Computed values

compound; symmetry; method; remark; total magnetic moment per formula unit [μB]
C1 Hf3 N3 Zr1; Pm-3m, #221; r²SCAN; -; 0.00
Al1 Be3 Cr1 O8 V1; P2_1/m, #11; r2SCAN+U; -; 0.00
Ba2InO3F; P4/nmm; r²SCAN; -; 0.00
N5 Ru2 Zr8; P4/mmm, #123; r²SCAN; -; 0.00
Br1 Sb1 Sr1; C2/m, #12; r2SCAN+rVV10; -; 0.00
CsAgB2Se4; Ima2; r2SCAN+rVV10; -; 0.00
Mo1 O6 Te1; P-1, #2; r²SCAN; -; 0.00
AlB2-type ScB2; P6/mmm; r²SCAN; -; 0.00
Co5 Sb5 Ta4; I-4, #82; r²SCAN; -; 0.00
Al1 Fe1 La2 Se6; Fm-3m, #225; PBEsol; "doubtful; another spin order may be lower"; 2.40
Br6 Mo1 Na2; R-3, #148; HSE12s; -; 2.00
CuGaO2; Pna21; r²SCAN; -; 0.00
Hf3 Ni1 Si3; C2/m, #12; r²SCAN; -; 0.00
ScPdCoGa; F-43m; PBEsol+SOC; not the ground state; 0.87
D03 Mn3Si; -; AM05+SOC; doubtful; 1.08
H6 Na1 Re1 Th1; F-43m, #216; r²SCAN; -; 0.00